DFT results

Compound & Space group & Method & Result \\
\hline
C$_{10}$H$_9$BrN$_4$OS & #2 & r2SCAN+rVV10 shifted to the HSE06 gap & refractive index at long wavelengths 1.87; electronic permittivity 3.50; refractive index at 589 nm 1.95; birefringence at long wavelengths 0.371; birefringence at 589 nm 0.441; Abbe number 13 \\
VNbO$_4$ & #5 & r2SCAN+U shifted to the HSE06 gap & refractive index at long wavelengths 2.39; electronic permittivity 5.69; refractive index at 589 nm 2.61; birefringence at long wavelengths 0.265; birefringence at 589 nm 0.490; onset of direct absorption at 1 per μm 1.13 eV \\
TmPm$_2$K$_3$Te$_6$ & #12 & r2SCAN+rVV10 shifted to the HSE06 gap & refractive index at long wavelengths 2.50; electronic permittivity 6.27; refractive index at 589 nm 2.82; birefringence at long wavelengths 0.183; birefringence at 589 nm 0.336; onset of direct absorption at 1 per μm 2.77 eV \\
Na2NdAcTe4 & P2/m & r2SCAN+rVV10 shifted to the HSE06 gap & refractive index at long wavelengths 2.56; electronic permittivity 6.57; refractive index at 589 nm 2.89; birefringence at long wavelengths 0.128; birefringence at 589 nm 0.220; onset of direct absorption at 1 per μm 2.68 eV \\
TlRbGeO$_2$S & #2 & r2SCAN shifted to the HSE06 gap & refractive index at long wavelengths 2.04; electronic permittivity 4.15; refractive index at 589 nm 2.13; birefringence at long wavelengths 0.067; birefringence at 589 nm 0.111; Abbe number 14 \\
Tl$_4$SiS$_4$ & #9 & r2SCAN+rVV10 shifted to the HSE06 gap & refractive index at long wavelengths 2.71; electronic permittivity 7.37; refractive index at 589 nm 3.01; birefringence at long wavelengths 0.110; birefringence at 589 nm 0.163; onset of direct absorption at 1 per μm 2.72 eV \\
UNa$_3$I$_2$Br$_6$ & #12 & r2SCAN+U shifted to the HSE06 gap & refractive index at long wavelengths 2.02; electronic permittivity 4.10; refractive index at 589 nm 1.92; birefringence at long wavelengths 0.120; birefringence at 589 nm 0.825; onset of direct absorption at 1 per μm 1.61 eV \\
NiNa$_4$TeO$_6$ & #2 & r2SCAN+U shifted to the HSE06 gap & refractive index at long wavelengths 1.76; electronic permittivity 3.10; refractive index at 589 nm 1.79; birefringence at long wavelengths 0.051; birefringence at 589 nm 0.057; Abbe number 37 \\